KHClI (space group Pm, no. 6), neutral vacancy on the chlorine sublattice (VCl), 32-atom cell / DFT-LDA / calculated widest gap near the Fermi level 1.503 eV / calculated gap between filled and empty levels 1.503 eV
ScNb2Mn3 (space group P4/mmm, no. 123) / r²SCAN / log moment slope with log volume 1.21 / hydrostatic bulk modulus 84.4 GPa
indium monotelluride (space group R3m, no. 160), electrons as charge carriers / HSE06 + SOC / Seebeck coefficient at 600 K (doping 1e+18 per cm³) -531 μV/K / Seebeck coefficient at 600 K (doping 1e+19 per cm³) -335 μV/K / Seebeck coefficient at 600 K (doping 1e+20 per cm³) -158 μV/K / Seebeck coefficient at 600 K (doping 1e+21 per cm³) -57 μV/K
Rh2NbSn (space group I4/mmm) / r²SCAN / magnetisation 0.10 T / spin polarisation at Fermi level -21 %